We ran r2SCAN+rVV10 on CuHg2AsSe4 (Cm) and found that its calculated least direct gap is 1.02 eV.
We ran PBE on BaZrN2 (P4/nmm) and found that its volume is 18.4 Å³/atom.
We ran PBE+D3(BJ) on a two-dimensional crystal of ordered MoS0.5Se1.5 (P2/m) (thickness 1 layer) and found that its cleavage energy is 0.55 J/m2.
We ran GW (G₀W₀@r2SCAN) on Ba2TiSi2O8 (P4bm) and found that its calculated band gap is 7.06 eV.
When InHfS2 (R-3m) is calculated with r2SCAN+rVV10, the spin polarisation of the current, negative for the minority spin is 0.0 %, the root-mean-square Fermi velocity is 6.10 10⁵ m/s, the lowest plasma frequency of any direction is 1.38 eV, the resistivity times mean free path is 16.4 10⁻¹⁶ Ω m², the resistivity times mean free path, along the best axis is 11.4 10⁻¹⁶ Ω m² and the resistivity times mean free path, along the worst axis is 134.5 10⁻¹⁶ Ω m².
When wurtzite SiC (at p = 6 GPa) is calculated with HSE03, the calculated band gap is 2.93 eV. When SiC (2H, P63mc) at ambient pressure is measured, the band gap is 3.2 eV.
When GaSb (biaxial ε_∥ = +1%, (001) plane) is calculated with PBE+SOC, the volume is 30.4 Å³/atom.
When CrCoB (Pnma) (ISPIN = 1) is calculated with r2SCAN, the shear modulus is 175 GPa and the Young's modulus is 444 GPa.
When Y2GeI2 (R-3m) is calculated with r2SCAN+rVV10, the mean electron mass is 0.39 m_e.
We ran r2SCAN on Hf2WRe3 (Ama2) and found that its energy of formation is -0.39 eV/atom.
When KAgF3 (P21/c) is calculated with r2SCAN (remark: the magnetic order is undecided), the net moment is 0.00 μB/atom.
When Ti8CN4 (P-4m2) is calculated with r2SCAN, the density is 4.93 g/cm³, the energy above competing phases is 56 meV/atom, the cohesive energy is 6.38 eV/atom and the states at Fermi level is 0.57 per eV per atom.
When Ag2S (Cmcm) is calculated with an optimally tuned hybrid (PBE-based), the tuned share of exact exchange at short range is 21.9 % and the spread of the Wannier function that it's tuned on is 2.63 Å².
When ordered InTe0.25Se0.25S0.5 (P3m1) is calculated with HSE06, the calculated band gap is 0.66 eV.
When TaMoN2 (P63/mmc) is calculated with r2SCAN, the density is 12.17 g/cm³, the cohesive energy is 6.69 eV/atom and the states at Fermi level is 0.25 per eV per atom.
When Rb2ZrS3 (Cmcm) (gap: HSE06, wavelength: 589, thickness: 500) is calculated with r2SCAN+rVV10 with independent particles and HSE06's gap, at long wavelengths, the long-wave refractive index by independent particles is 2.10 and the long-wave birefringence by independent particles is 0.136.